DFT results

Compound & Symmetry & Method & Lowest q = 0 optical phonon wavenumber at the r2SCAN+U level (negative for an unstable mode) [cm^-1] & Highest Γ-point phonon frequency without LO-TO splitting (r2SCAN+U) [cm^-1] & min ωph(q) over cell-doubling q (r2SCAN+U, < 0 if imaginary) [cm^-1] & Imaginary soft-mode frequency from r2SCAN with a Hubbard U correction (most negative value, 0 if none) [cm^-1] & Maximum phonon frequency ω_max calculated with r²SCAN+U [cm^-1] & Centroid of the r2SCAN+U phonon DOS [cm^-1] \\
\hline
sodium nickel hafnium oxide (Na2NiHfO4) & P2/m, #10 & harmonic phonons (r²SCAN+U, with PBEsol+U's Born charges) & 121 & 625 & 59 & 0 & 644 & 312 \\